formula, symmetry, system, theory, result
Al2TaTi, I4/mmm, -, TPSS, ab-plane ρ × λ 10.52 10⁻¹⁶ Ω m²; (ρλ)_c 10.05 10⁻¹⁶ Ω m²
AgMo, P4/nmm, -, DFT (PBEsol), ab-plane ρ × λ 8.768 10⁻¹⁶ Ω m²; (ρλ)_c 10.46 10⁻¹⁶ Ω m²
tetragonal SnP, -, -, DFT (r2SCAN), ab-plane ρ × λ 8.912 10⁻¹⁶ Ω m²; (ρλ)_c 69.11 10⁻¹⁶ Ω m²
NbTaSi, P3m1, -, DFT (PBE), ab-plane ρ × λ 12.09 10⁻¹⁶ Ω m²; (ρλ)_c 17.45 10⁻¹⁶ Ω m²
rock-salt HfN, -, "+3% [001] uniaxial strain, lateral dimensions fixed", optB86b-vdW, "ab-plane ρ × λ 6.542 10⁻¹⁶ Ω m²; (ρλ)_c 7.045 10⁻¹⁶ Ω m²; strain-induced change in total energy 17.62 meV/atom; uniaxial stress (+ tensile, − compressive) 15.76 GPa"
TaRhCo2, P4/mmm, -, DFT (r2SCAN), ab-plane ρ × λ 11.16 10⁻¹⁶ Ω m²; (ρλ)_c 10.19 10⁻¹⁶ Ω m²
LaMg2Ge2, P-3m1, -, DFT (r2SCAN), "ab-plane ρ × λ 15.65 10⁻¹⁶ Ω m²; (ρλ)_c 16.31 10⁻¹⁶ Ω m²; VRH Poisson's ratio 0.284; speed of sound (longitudinal, polycrystalline) 4.679 km s⁻¹; polycrystalline shear wave velocity 2.570 km s⁻¹; Debye temperature from elastic constants 291.1 K"
B2 CdAg, -, -2.4% strain applied along the [111] axis, DFT (PBEsol), "ab-plane ρ × λ 8.908 10⁻¹⁶ Ω m²; (ρλ)_c 8.697 10⁻¹⁶ Ω m²; uniaxial stress (+ tensile, − compressive) -3.952 GPa"